Computed values

HSE06 gives orthorhombic SrIn₂S₄ [No. 66] an ε_∞ of 5.06, a refraction index of 2.25, a birefringence δ of 0.281, an optical reflectivity at photon energies below E_g of 0.148 and an electronic polarizability of 24.7 Å³ per formula unit.
r2SCAN+rVV10 shifted to the HSE06 gap gives Ba3NpS6 [R-3c] a n(0) of 2.51, an ε_∞ of 6.31, a refractive index at a wavelength of 589 nm of 2.81, a birefringence Δn at long wavelengths of 0.106, a birefringence at 589 nm of 0.301 and an absorption threshold for vertical transitions at α = 1 μm⁻¹ of 1.60 eV.
r²SCAN predicts that tetragonal Fe₄CoSiB₂ [No. 140] has an elastic modulus c11 of 324 GPa, an elastic modulus c12 of 161 GPa, an elastic modulus c13 of 154 GPa, an elastic modulus c33 of 289 GPa, an elastic modulus c44 of 145 GPa and an elastic modulus c66 of 127 GPa.
r²SCAN gives La3Cu4Ga2 [C2/m] a CIELAB lightness of 81, a CIELAB red-green coordinate a* of -1, a CIELAB yellow-blue coordinate b* of 9 and a chroma in the CIE L*a*b* colour space of 9.